Computed values

Within rev-vdW-DF2, CdHgO2 [Pmmn] is found to have a conventional cell volume (8 atoms) of 112.2 Å³ and a volume per atom of 14.02 Å³.

ScYO<sub>3</sub> [R3c] was studied in SevenNet-l3i5 (machine-learned potential), where its cell volume V (hexagonal axes, Z = 6) equals 396.1 Å³ and its volume per atom equals 13.20 Å³.

Within rVV10, Al<sub>5</sub>GaAs<sub>3</sub>I<sub>3</sub> [Cm] is found to have a cell volume V of 700.8 Å³ and a number of formula units Z of 2.

Pb7S5Se2 [R-3m] was studied in r2SCAN, where its unit cell volume (hexagonal axes) equals 1152 Å³ and its number of formula units Z equals 3.

Within optB88-vdW, YZr<sub>2</sub>N<sub>3</sub> [I4/mmm] is found to have a conventional cell volume (Z = 2) of 155.9 Å³.

Within PBEsol, 4H-SiC [P63mc] is found to have a volume of the conventional unit cell of 82.81 Å³, a number of atoms in the cell of 8 and a volume per atom of 10.35 Å³.

SrLaMgZn [F-43m] was studied in r2SCAN, where its unit cell volume equals 489.1 Å³, its number of atoms in the cell equals 16 and its volume per atom equals 30.57 Å³.

CrMnB<sub>8</sub> [P2/m] was studied in SevenNet-l3i5 (machine-learned potential), where its volume of the unit cell (Z = 1) equals 73.43 Å³.

SnSiO4 [Pnc2] was studied in PBEsol, where its unit-cell volume equals 117.4 Å³ and its number of formula units Z equals 2.

ReMoSSe3 [P3m1] was studied in rVV10, where its cell volume (Z = 1) equals 122.4 Å³ and its volume per atom equals 20.40 Å³.

BaPbC<sub>4</sub>N<sub>4</sub>S<sub>4</sub> [C2] was studied in PBEsol, where its cell volume V equals 551.2 Å³, its number of atoms in the cell equals 28 and its volume per atom equals 19.68 Å³.

Within HSE06, In2S3 [Pm] is found to have a unit cell volume (10 atoms) of 328.0 Å³.